First-principles data

formula & symmetry & theory & result \\
\hline
La₆ZnGeC₂ & No. 123 & PBE+D3 & conventional cell volume (Z = 1) 273.5 Å³ \\
ZrNbGa₆ & No. 123 & DFT-r2SCAN & unit-cell volume 131.2 Å³; number of atoms in the cell 8 \\
ScInS₂Te & No. 44 & DFT-PBE & cell volume 674.1 Å³; number of formula units Z 4; volume per atom 33.71 Å³ \\
TaO & No. 129 & DFT (LDA) & volume of the unit cell (4 atoms) 44.34 Å³ \\
PbSn & F-43m & DFT-PBE & conventional cell volume (Z = 4) 323.4 Å³ \\
CaTeO4 & P2/c & DFT-r2SCAN & volume of the unit cell 157.8 Å³; number of formula units Z 2 \\
HfZrC & No. 160 & DFT-PBEsol & unit cell volume (hexagonal axes) 147.0 Å³; number of atoms in the cell 9 \\
LiTaNb & No. 67 & DFT-r2SCAN & volume of the conventional unit cell 444.2 Å³; number of formula units Z 8 \\
Li₂SiN₂ & No. 139 & DFT-r2SCAN & volume of the conventional unit cell (10 atoms) 139.7 Å³ \\
NaMo₃Se₃ & No. 176 & DFT-PBE & cell volume (Z = 2) 304.0 Å³ \\
V₂Ru & No. 63 & DFT-PBEsol & unit cell volume 156.4 Å³; number of formula units Z 4; volume per atom 13.03 Å³ \\
Rb3AlC8Cl6 & P1 & r2SCAN+rVV10 & cell volume 1545 Å³; number of atoms in the cell 72; volume per atom 21.46 Å³ \\
VP & Cmcm & DFT-HSE06 & unit cell volume (8 atoms) 98.19 Å³; volume per atom 12.27 Å³ \\
Lu₂Ti₃O₇S₂ & No. 57 & DFT-HSE06 & unit cell volume 878.1 Å³; number of atoms in the cell 56 \\
Zr2N2S & P-3m1 & DFT (LDA) & volume of the unit cell (5 atoms) 69.75 Å³ \\
Y₂Pt₂SiTe & No. 160 & DFT (LDA) & unit-cell volume (hexagonal axes) 392.4 Å³; number of formula units Z 3; volume per atom 21.80 Å³ \\
Zn2SeTe & P3m1 & RPBE & cell volume (4 atoms) 110.2 Å³ \\
wurtzite BeTe & No. 186 & DFT-PBEsol & conventional cell volume 88.12 Å³; number of formula units Z 2 \\
Cd3BeS3Te & R3m & DFT-PBEsol & cell volume V (hexagonal axes, Z = 3) 568.0 Å³ \\
Y₂Au₄ZnGa₃ & No. 115 & DFT-r2SCAN & unit-cell volume (Z = 1) 195.1 Å³ \\
Zr₂InC & No. 160 & r2SCAN+rVV10 & conventional cell volume (hexagonal axes, 12 atoms) 218.9 Å³ \\
BeHg2Te3 & Cmc21 & MACE-MPA-0+D3(BJ) (machine-learned potential) & cell volume V 723.2 Å³; number of formula units Z 4 \\
La₄Zn₄InSn₃ & No. 6 & DFT-HSE06 & unit cell volume 309.0 Å³; number of atoms in the cell 12 \\
KU₂O₆ & No. 129 & r2SCAN+U & conventional cell volume (18 atoms) 303.7 Å³; volume per atom 16.87 Å³ \\
WFe₂Ir & No. 123 & DFT-r2SCAN & unit cell volume (4 atoms) 52.64 Å³; volume per atom 13.16 Å³ \\
ordered Hf₀.₂₅Zr₀.₇₅RuSb & No. 215 & PET-MAD-S 1.6 (machine-learned potential) & cell volume 252.2 Å³; number of atoms in the cell 12 \\
In₂Sn₇ & No. 162 & DFT-PBEsol & volume of the unit cell (9 atoms) 237.4 Å³ \\
HgGaSbTe & No. 160 & DFT-r2SCAN & volume of the unit cell (hexagonal axes) 383.1 Å³; number of atoms in the cell 12; volume per atom 31.92 Å³ \\
Si2SnGe & P-4m2 & PET-OMAD-S (machine-learned potential) & cell volume 95.83 Å³; number of formula units Z 1 \\
Na2CO3 & C2/m & DFT-r2SCAN & conventional cell volume (24 atoms) 269.5 Å³ \\
V₃Fe₄Ga & No. 166 & DFT-r2SCAN & conventional cell volume (hexagonal axes) 301.4 Å³; number of formula units Z 3; volume per atom 12.56 Å³ \\
CrB4 & Pnnm & DFT-r2SCAN & unit-cell volume 73.00 Å³; number of atoms in the cell 10; volume per atom 7.300 Å³ \\